Calculated properties

- alpha-HgI2 [P42/nmc], carriers: both: HSE06 hybrid DFT min[E_CB2(k) − E_CB1(k)] for k near the CBM (HSE06) 1.18 eV, minimum vertical separation between the two lowest conduction bands near the CBM (HSE06, up to 5 eV) 1.18 eV, minimum effective mass of holes over all directions at the HSE06 level 0.53 mₑ, largest eigenvalue of the HSE06 hole effective mass tensor 1.03 mₑ, density of states effective mass of holes calculated with the HSE06 hybrid functional 0.54 mₑ, assured HSE06 hole DOS effective mass 0.54 mₑ